{"formula": "Mg2Rh", "sg": "I4/mmm", "xc": "GGA-PBEsol", "unit cell volume (Z = 2) [Å³]": 100.7, "volume per atom [Å³]": 16.79}
{"formula": "Hf2C", "sg": "P-31m", "xc": "HSE", "volume of the unit cell [Å³]": 145.7, "number of formula units Z": 3, "volume per atom [Å³]": 16.19}
{"formula": "TcSi2", "sg": "P6222", "xc": "r²SCAN", "unit cell volume [Å³]": 116.3, "number of atoms in the cell": 9, "volume per atom [Å³]": 12.92}
{"formula": "Y3Sc3CuSi2", "sg": "P-62m", "xc": "GGA-PBEsol", "volume of the conventional unit cell [Å³]": 195.9, "number of atoms in the cell": 9}
{"formula": "NiCo2SiS4", "sg": "I-42m", "xc": "r²SCAN", "volume of the conventional unit cell (16 atoms) [Å³]": 273.0}
{"formula": "CsYTe3O8", "sg": "R-3", "xc": "r2SCAN+rVV10", "conventional cell volume (hexagonal axes) [Å³]": 1326, "number of formula units Z": 6}
{"formula": "Mg2PSe", "sg": "R3m", "xc": "r²SCAN", "unit cell volume (hexagonal axes) [Å³]": 471.4, "number of formula units Z": 6}
{"formula": "ZrTi3Zn4", "sg": "P4/mmm", "xc": "r²SCAN", "conventional cell volume (8 atoms) [Å³]": 128.6}
{"formula": "Ti4AgAl5", "sg": "P4/mmm", "xc": "PET-OMat-S (machine-learned potential)", "cell volume V (10 atoms) [Å³]": 162.9, "volume per atom [Å³]": 16.29}
{"formula": "Li2Ta3N5", "sg": "C2/m", "xc": "GGA-PBEsol", "cell volume V [Å³]": 391.2, "number of atoms in the cell": 40}
{"formula": "Zr3SiO8", "sg": "P-43m", "xc": "PET-OMat-S+D3(BJ) (machine-learned potential)", "unit cell volume [Å³]": 127.5, "number of formula units Z": 1}
{"formula": "In2Al2STe3", "sg": "P3m1", "xc": "rev-vdW-DF2", "unit cell volume [Å³]": 250.7, "number of atoms in the cell": 8}
{"formula": "C18H12ClN3O3", "sg": "P-1", "xc": "r2SCAN+D3(BJ)-ATM", "unit cell volume [Å³]": 741.6, "number of atoms in the cell": 74}
{"formula": "CsScSnI6", "sg": "P312", "xc": "r2SCAN+rVV10", "volume of the conventional unit cell [Å³]": 438.1, "number of atoms in the cell": 9}
{"formula": "Pd2In3", "sg": "P-3m1", "xc": "r²SCAN", "unit-cell volume [Å³]": 100.2, "number of atoms in the cell": 5}
{"formula": "Sn2ZrTiO6", "sg": "R3m", "xc": "MACE-MPA-0 (machine-learned potential)", "volume of the unit cell (hexagonal axes, 30 atoms) [Å³]": 430.6}
{"formula": "KBaP", "sg": "F-43m", "xc": "HSE", "cell volume V [Å³]": 444.8, "number of formula units Z": 4}
{"formula": "K2CaHg", "sg": "Pbcm", "xc": "r2SCAN+rVV10", "unit cell volume (Z = 4) [Å³]": 811.5, "volume per atom [Å³]": 50.72}
{"formula": "Y2ScAg", "sg": "P4mm", "xc": "OFR2", "unit cell volume (4 atoms) [Å³]": 103.4}
{"formula": "Ni2Mo", "sg": "P63/mmc", "xc": "GGA-PBEsol", "unit cell volume [Å³]": 141.7, "number of atoms in the cell": 12}
{"formula": "mullite-type Bi2Fe2Al2O9", "xc": "PBE+U", "unit cell volume (Z = 2) [Å³]": 402.6}
{"formula": "MoMn2Ir", "sg": "Imm2", "xc": "r²SCAN", "cell volume V [Å³]": 113.4, "number of atoms in the cell": 8, "volume per atom [Å³]": 14.18}
{"formula": "lithium manganate", "sg": "R-3m", "xc": "r2SCAN+U", "cell volume V (hexagonal axes) [Å³]": 429.7, "number of atoms in the cell": 42}
{"formula": "platinum monosulfide", "sg": "Fm-3m", "xc": "GFN1-xTB (tight binding)", "cell volume (8 atoms) [Å³]": 135.8}